Computed values

MnP-type NiSi; DFT (PBEsol); volume of the unit cell (8 atoms): 94.46 Å³; volume per atom: 11.81 Å³
Nd-Ni-Al-Pb compound Nd2Ni3Al5Pb4 (Cmcm); DFT (PBE); volume of the unit cell: 1259 Å³; number of atoms in the cell: 56